First-principles data

| crystal | symmetry | method | result |
|---|---|---|---|
| AlBa$_2$InSe$_5$ | #36 | r2SCAN+rVV10 | lattice vibrational free energy at 50 K 24 meV/atom; lattice vibrational free energy at 100 K 18 meV/atom; lattice vibrational free energy at 298 K -45 meV/atom; lattice vibrational free energy at 600 K -201 meV/atom; lattice vibrational free energy at 1000 K -468 meV/atom |
| F$_6$RhY | #148 | r2SCAN meta-GGA | lattice vibrational free energy at 50 K 52 meV/atom; lattice vibrational free energy at 100 K 50 meV/atom; lattice vibrational free energy at 200 K 37 meV/atom; lattice vibrational free energy at 298 K 15 meV/atom; lattice vibrational free energy at 600 K -90 meV/atom; lattice vibrational free energy at 1000 K -286 meV/atom |
| RbSb2F7 | P21/c | r2SCAN+rVV10 | lattice vibrational free energy at 50 K 41 meV/atom; lattice vibrational free energy at 100 K 37 meV/atom; lattice vibrational free energy at 200 K 19 meV/atom; lattice vibrational free energy at 298 K -9 meV/atom; lattice vibrational free energy at 600 K -135 meV/atom; lattice vibrational free energy at 1000 K -360 meV/atom |
| defect chalcopyrite mercury gallium telluride | - | r2SCAN+rVV10 | lattice vibrational free energy at 50 K 20 meV/atom; lattice vibrational free energy at 100 K 12 meV/atom; lattice vibrational free energy at 200 K -17 meV/atom; lattice vibrational free energy at 298 K -58 meV/atom; lattice vibrational free energy at 600 K -227 meV/atom; lattice vibrational free energy at 1000 K -511 meV/atom |
| yttrium platinum antimonide | #216 | r2SCAN meta-GGA | lattice vibrational free energy at 50 K 23 meV/atom; lattice vibrational free energy at 100 K 18 meV/atom; lattice vibrational free energy at 200 K -6 meV/atom; lattice vibrational free energy at 298 K -41 meV/atom; lattice vibrational free energy at 600 K -193 meV/atom; lattice vibrational free energy at 1000 K -455 meV/atom |
| CaN$_4$P$_2$ | #9 | r2SCAN meta-GGA | lattice vibrational free energy at 50 K 104 meV/atom; lattice vibrational free energy at 100 K 103 meV/atom; lattice vibrational free energy at 200 K 98 meV/atom; lattice vibrational free energy at 298 K 88 meV/atom; lattice vibrational free energy at 600 K 27 meV/atom; lattice vibrational free energy at 1000 K -102 meV/atom |
| MnHfO4 | P2/c | r2SCAN+U | lattice vibrational free energy at 50 K 74 meV/atom; lattice vibrational free energy at 100 K 73 meV/atom; lattice vibrational free energy at 200 K 66 meV/atom; lattice vibrational free energy at 298 K 51 meV/atom; lattice vibrational free energy at 600 K -26 meV/atom; lattice vibrational free energy at 1000 K -183 meV/atom |
| GeOF2 | Pnna | r2SCAN+rVV10 | lattice vibrational free energy at 50 K 66 meV/atom; lattice vibrational free energy at 100 K 63 meV/atom; lattice vibrational free energy at 200 K 50 meV/atom; lattice vibrational free energy at 298 K 28 meV/atom; lattice vibrational free energy at 600 K -73 meV/atom; lattice vibrational free energy at 1000 K -262 meV/atom |
| barium cobalt tantalate | #164 | r2SCAN+U | lattice vibrational free energy at 50 K 56 meV/atom; lattice vibrational free energy at 100 K 53 meV/atom; lattice vibrational free energy at 200 K 41 meV/atom; lattice vibrational free energy at 298 K 21 meV/atom; lattice vibrational free energy at 600 K -81 meV/atom; lattice vibrational free energy at 1000 K -272 meV/atom |
| ZnSiP | Cm | r2SCAN+rVV10 | lattice vibrational free energy at 50 K 47 meV/atom; lattice vibrational free energy at 100 K 44 meV/atom; lattice vibrational free energy at 200 K 29 meV/atom; lattice vibrational free energy at 600 K -108 meV/atom; lattice vibrational free energy at 1000 K -315 meV/atom |
| ClErS | #59 | r2SCAN+rVV10 | lattice vibrational free energy at 50 K 32 meV/atom; lattice vibrational free energy at 100 K 27 meV/atom; lattice vibrational free energy at 200 K 7 meV/atom; lattice vibrational free energy at 298 K -23 meV/atom; lattice vibrational free energy at 600 K -160 meV/atom; lattice vibrational free energy at 1000 K -400 meV/atom |
| tin niobate | #160 | r2SCAN meta-GGA | lattice vibrational free energy at 50 K 63 meV/atom; lattice vibrational free energy at 100 K 61 meV/atom; lattice vibrational free energy at 200 K 50 meV/atom; lattice vibrational free energy at 298 K 31 meV/atom; lattice vibrational free energy at 600 K -63 meV/atom; lattice vibrational free energy at 1000 K -243 meV/atom |